Simulation summary

Q: What does r2SCAN give for Zn2Mg9Sr (space group I41/amd, tetragonal)?
A: The E above hull is 0.0 meV/atom, the cohesion energy is 1.77 eV atom⁻¹, the electronic density of states at the Fermi level N(E_F) is 0.34 per eV per atom, the band value of the electronic specific heat coefficient is 9.5 mJ/(mol K²) and the density is 2.63 g/cc.

Q: What does r²SCAN+rVV10 give for BaIr (space group R-3m)?
A: The E above hull is 37 meV/atom, the cohesion energy is 5.16 eV atom⁻¹, the electronic density of states at the Fermi level N(E_F) is 0.67 per eV per atom, the band value of the electronic specific heat coefficient is 3.14 mJ/(mol K²), the density is 7.70 g/cc and the ΔE_f with SOC is -0.257 eV atom⁻¹.